Task: estimate the GGA-PBEsol result for LaRuSi2 (Cmcm, #63).
Answer: formation energy -0.86 eV per atom